1. gamagarite (Ba2FeV2O8(OH)): r2SCAN+U average Bader volume of Ba 23.3 Å3, average Bader volume of Fe 7.7 Å3, average Bader volume of V 7.4 Å3, average Bader volume of O 15.0 Å3, average Bader volume of H 1.7 Å3
2. Pd5AuGa6 in Cmmm, no. 65: r2SCAN average Bader volume of Pd 16.9 Å3, average Bader volume of Au 19.7 Å3, average Bader volume of Ga 12.5 Å3
3. Zn7(SO4)2(OH)10 in P-1, no. 2: r2SCAN average Bader volume of Zn 9.7 Å3, average Bader volume of H 2.0 Å3, average Bader volume of S 3.5 Å3, average Bader volume of O 14.5 Å3
4. Na6O(SeO4)2 in Fm-3m, no. 225: r2SCAN average Bader volume of Na 9.1 Å3, average Bader volume of Se 8.5 Å3, average Bader volume of O 18.6 Å3
5. Rb2Mg2InCl7 in I4/mmm, no. 139: r2SCAN+rVV10 average Bader volume of Rb 27.8 Å3, average Bader volume of Mg 5.4 Å3, average Bader volume of In 29.0 Å3, average Bader volume of Cl 31.0 Å3
6. La2Mg15In2 in R-3m, no. 166: r2SCAN average Bader volume of La 30.2 Å3, average Bader volume of Mg 13.3 Å3, average Bader volume of In 41.2 Å3
7. Sc2Ni9Cu in P4/mmm, no. 123: r2SCAN average Bader volume of Sc 9.2 Å3, average Bader volume of Ni 12.6 Å3, average Bader volume of Cu 10.8 Å3
8. BaAl2GeSi in P3m1, no. 156: r2SCAN average Bader volume of Ba 27.8 Å3, average Bader volume of Al 9.9 Å3, average Bader volume of Ge 37.4 Å3, average Bader volume of Si 37.8 Å3
9. ScMgIn in P6_3/mmc, no. 194: r2SCAN average Bader volume of Sc 13.8 Å3, average Bader volume of Mg 8.1 Å3, average Bader volume of In 44.3 Å3
10. CaAgF6 in P-1, no. 2: r2SCAN average Bader volume of Ag 11.1 Å3, average Bader volume of Ca 11.9 Å3, average Bader volume of F 14.6 Å3
11. KSrFeCmO6 in F-43m, no. 216: r2SCAN+U average Bader volume of K 16.0 Å3, average Bader volume of Sr 16.8 Å3, average Bader volume of Fe 7.0 Å3, average QTAIM atomic volume of Cm 13.5 Å3, average Bader volume of O 13.2 Å3
12. HfNiRhIn in F-43m, no. 216: r2SCAN average Bader volume of Hf 13.2 Å3, average Bader volume of Ni 14.8 Å3, average Bader volume of Rh 19.8 Å3, average Bader volume of In 16.4 Å3
13. SrSb2S4 in P21/c: r2SCAN+rVV10 average Bader volume of Sr 19.4 Å3, average Bader volume of Sb 21.8 Å3, average Bader volume of S 28.3 Å3
14. Au2Zn2Al in Cmc2_1, no. 36: r2SCAN average Bader volume of Au 24.4 Å3, average Bader volume of Zn 12.9 Å3, average Bader volume of Al 7.3 Å3
15. Ba2Pt3RuO12 in R-3m, no. 166: r2SCAN average Bader volume of Ba 26.8 Å3, average Bader volume of Pt 12.0 Å3, average Bader volume of Ru 9.0 Å3, average Bader volume of O 12.5 Å3
16. WNi6Cu in P4/mmm: r2SCAN average Bader volume of W 13.0 Å3, average Bader volume of Ni 10.9 Å3, average Bader volume of Cu 10.8 Å3
17. Rh5IrGa6 in Immm, no. 71: r2SCAN average Bader volume of Rh 16.2 Å3, average Bader volume of Ir 18.5 Å3, average Bader volume of Ga 10.6 Å3
18. Rb4Au6S5 in P-62c, no. 190: r2SCAN+rVV10 average Bader volume of Rb 27.2 Å3, average Bader volume of Au 29.1 Å3, average Bader volume of S 26.8 Å3
19. Y3ZrS6 in R-3: r2SCAN average Bader volume of Y 15.2 Å3, average Bader volume of Zr 13.7 Å3, average Bader volume of S 31.4 Å3
20. Ti6Fe7Al16 in Fm-3m: r2SCAN average Bader volume of Ti 12.6 Å3, average Bader volume of Fe 24.8 Å3, average Bader volume of Al 10.5 Å3
21. YbMgSn in P-62m, no. 189: r2SCAN average Bader volume of Yb 19.4 Å3, average Bader volume of Mg 8.5 Å3, average Bader volume of Sn 49.6 Å3
22. Fe2TaGe in Fm-3m, no. 225: r2SCAN average Bader volume of Fe 11.9 Å3, average Bader volume of Ta 13.5 Å3, average Bader volume of Ge 14.7 Å3
23. CsLaTe2 in R-3m, no. 166: r2SCAN+rVV10 average Bader volume of Cs 41.2 Å3, average Bader volume of La 24.1 Å3, average Bader volume of Te 52.9 Å3
24. BaAl2Te4 in P4/nbm, no. 125: r2SCAN+rVV10 average Bader volume of Ba 29.3 Å3, average Bader volume of Al 8.1 Å3, average Bader volume of Te 48.7 Å3